Simulation summary

RbKBr2 (R-3m, no. 166) | G0W0+BSE | ground-state direct-exciton binding energy 1.051 eV | lowest bright exciton energy 6.117 eV | refractive index at 589 nm including excitonic effects 1.639
KBa2BiO5 (Immm, no. 71), under biaxial strain of -2% in the (010) plane | HSE06+BSE | ground-state direct-exciton binding energy 0.916 eV
CsK3Cl4 (Cmmm, no. 65), under biaxial strain of +4.5% in the (010) plane | HSE06+BSE | ground-state direct-exciton binding energy 1.205 eV | lowest bright exciton energy 4.758 eV | refractive index at 589 nm including excitonic effects 1.679
delafossite AgAlO2 (R-3m) | HSE06+BSE | ground-state direct-exciton binding energy 0.401 eV | lowest bright exciton energy 3.913 eV | refractive index at 589 nm including excitonic effects 2.470